Simulation summary

When non-crystalline aluminum magnesium oxynitride (Mg/(Al+Mg) = 0.25, N/(N+O) = 0.1) is calculated with r2SCAN+rVV10 (remark: a learned potential made the glass), the minimum thermal conductivity at 300 K (Cahill-Pohl model) is 1.4 W/mK, the high-T Cahill-Watson-Pohl minimum thermal conductivity is 1.9 W/mK, the longitudinal sound speed cL is 7.88 km/s and the shear wave speed is 4.36 km/s.
When CaPuBr4 [#12] is calculated with r2SCAN+rVV10, the heat of formation is -2.02 eV per atom.
We ran r2SCAN meta-GGA on BeHg3S4 [#215] and found that its V/N is 22.5 Å³ per atom.
When Ca3NpO6 [#148] is calculated with r2SCAN shifted to the HSE06 gap, the long-wavelength index of refraction is 1.87, the optical permittivity ε_opt is 3.51, the index of refraction n for 589 nm light is 1.91, the birefringence Δn at long wavelengths is 0.019, the refractive-index anisotropy at 589 nm is 0.020 and the Abbe number (νd) is 37.